{"compound": "Mn4Co7As6", "space_group": "Im-3m", "method": "r2SCAN", "mean atomic volume [A^3/atom]": 13}
{"compound": "TiPtO4", "space_group": "I4_1md", "method": "HSE06", "calculated smallest direct gap [eV]": 2.364}